Simulation summary

Ag2Al7 (P-31m)
functional: r2SCAN
volume: 16.2 Å³/atom

Ti2PtNiGe2 (R3m)
functional: PBEsol
volume: 16.0 Å³/atom

YScZnAl (F-43m), neutral aluminum monovacancy (V_Al), Al-rich chemical potentials
functional: r2SCAN
defect formation energy: 1.85 eV

InSbSe3 (Cmc21)
functional: r²SCAN+rVV10
remark: elastically unstable
elastic constant (C44): -6.2 GPa
elastic constant (C55): 28.2 GPa
elastic constant (C66): 17.6 GPa

Ca2RuZn2 (Immm)
functional: r2SCAN
quadrupole coupling size (Ru): 64.8 MHz
highest NQR line (Ru): 19.2 MHz
field gradient Vzz (Zn): 5.84 ×10²¹ V/m²
field gradient's asymmetry (Zn): 0.96
quadrupole coupling size (Zn): 17.2 MHz
highest NQR line (Zn): 4.59 MHz

Y2RuIr (P4/mmm), (113) surface
functional: r2SCAN
work function: 3.32 eV

CsKS3 (Cmc21)
functional: r²SCAN+rVV10
mean electron mass: 0.75 m_e

BaZn2(AsO4)2 (P21/c), potassium replacing barium (K_Ba), at the chemical potential limit most favorable to the defect
functional: r²SCAN with HSE06 band edges
formation energy with Fermi level in mid gap: 0.50 eV

TaV2Ru (F-43m)
functional: r2SCAN
net moment: 0.18 μB/atom

Nb2ZnC (P63/mmc)
functional: r2SCAN
field gradient Vzz (Nb): 3.81 ×10²¹ V/m²
field gradient's asymmetry (Nb): 0.00
quadrupole coupling size (Nb): 29.5 MHz
highest NQR line (Nb): 4.92 MHz
field gradient Vzz (Zn): -8.26 ×10²¹ V/m²
field gradient's asymmetry (Zn): 0.00

Rb3VSe3S (Pnma)
functional: r²SCAN+rVV10
shear modulus: 10 GPa
Young's modulus: 25 GPa

W3PdB3 (Cmcm)
functional: r2SCAN
states at Fermi level with spin-orbit coupling: 0.29 per eV per atom

ScCuOS (R-3m), selenium replacing oxygen (Se_O), on 1 of 8 sublattice sites
functional: HSE06
computed widest gap near the Fermi level: 2.002 eV
computed gap between filled and empty levels: 2.002 eV

Ti2NbCN2 (I4/mmm), neutral C vacancy, 30-atom cell, from the pure elements
functional: r²SCAN+rVV10
defect formation energy: 0.74 eV

Cs4Rb2AuO (Cm)
functional: r2SCAN
field gradient Vzz (O): 0.57 ×10²¹ V/m²
field gradient's asymmetry (O): 0.35
quadrupole coupling size (O): 0.353 MHz
highest NQR line (O): 0.104 MHz

Zn4Al3 (P-1)
functional: r2SCAN
resistivity times mean free path along worst axis: 7.35 ×10⁻¹⁶ Ω m²

RuZn2 (I41/amd)
functional: r²SCAN with spin–orbit coupling
spin magnetisation: 0.27 T

InSiTe (R-3m), arsenic replacing tellurium (As_Te)
functional: r²SCAN+rVV10 with HSE06 band edges
transition level above valence band (0/-1): 0.03 eV
transition level below conduction band (0/-1): 0.87 eV

HfSe1.5S1.5 (P21/m), random-alloy phase
functional: HSE06
computed band gap: 1.57 eV

VW2Mn5B2 (P4/mbm)
functional: r2SCAN
site moments (V): -0.77 μB
site moments (W): -0.23 μB
site moments (B): -0.07 μB

In7GaP8 (F-43m), indium-on-gallium antisite defect (In_Ga), at the chemical potential limit most favorable to the defect
functional: r²SCAN+rVV10 with HSE06 band edges
remark: Its formation energy is below zero at every Fermi level, so either the crystal takes up this defect in bulk, or a competing phase that would limit it isn't listed
formation energy with Fermi level at valence band top (charge 0): -0.28 eV

CaGa2Se4 (calcium selenogallate) (Fddd), calcium-on-gallium antisite defect (Ca_Ga), 32h position, fractional coordinates 0.08, 0.3, 0.25
functional: r²SCAN with HSE06 band edges
remark: further charges may be stable
unpaired electrons (charge 0): 1
unpaired electrons (charge -1): 0.00

MnFeHfSi2 (I-4m2)
functional: HSE06
remark: doubtful: it relaxed to a cell whose proportions differ from the given one's by over 8%
computed band gap: 0.00 eV

K3Tl5Br8 (R-3m)
functional: r²SCAN+rVV10
highest phonon frequency: 152 cm-1
highest longitudinal phonon frequency at gamma: 152 cm-1
mean phonon frequency: 70 cm-1
Debye temperature of the mean phonon frequency: 135 K
widest phonon gap: 9 cm-1
zero point energy: 13.1 meV/atom

olivine-type NaLuSiO4
functional: r2SCAN
electron mass (along b): 0.49 m_e
electron mass (along c): 0.50 m_e
electron mass (along a): 0.50 m_e

B6P (R-3m)
functional: HSE06
computed band gap: 3.27 eV
expt.: band gap 3.3 eV (300 K, indirect)

Zr2CoNiGe2 (Pmc21)
functional: r²SCAN+rVV10
energy of formation: -0.76 eV/atom

Ti4NbAl (Cmcm)
functional: r2SCAN
field gradient Vzz (Nb): 1.19 ×10²¹ V/m²
field gradient's asymmetry (Nb): 0.32
quadrupole coupling size (Nb): 9.18 MHz
highest NQR line (Nb): 1.52 MHz
field gradient Vzz (Al): -1.15 ×10²¹ V/m²
field gradient's asymmetry (Al): 0.27

InHfNbO6 (P-31c)
functional: r2SCAN
field gradient Vzz (O): 4.75 ×10²¹ V/m²
field gradient's asymmetry (O): 0.32
quadrupole coupling size (O): 2.94 MHz
highest NQR line (O): 0.866 MHz

GaTi4N3 (P63/mmc), double counting: following, bands: r2scan, kelvin: 600, wavelength: 5000
functional: r²SCAN+DMFT at 600 K with no U on the anions, paramagnetic, from the conductivity under 0.5 eV
plasma energy of the conductivity under 0.5 eV by DMFT: 3.54 eV

AgCuCdGeSe4 (001) (I-4), terminated by a half-occupied layer of AgCu, with 2 Se beneath
functional: r²SCAN+rVV10
mean surface energy: 0.55 J/m²
mean tensile surface stress averaged over directions: 0.3 N/m

La8PtIn2 (C2/m)
functional: r2SCAN
unscreened plasma energy of free electrons: 2.19 eV
least unscreened plasma energy over polarisations: 1.75 eV
lowest plasmon: 11.17 eV
plasmonic quality −ε1/ε2 at 633 nm: 0.28
sunlight absorbed by an opaque piece: 37 %
daylight through a 10 nm film: 20 %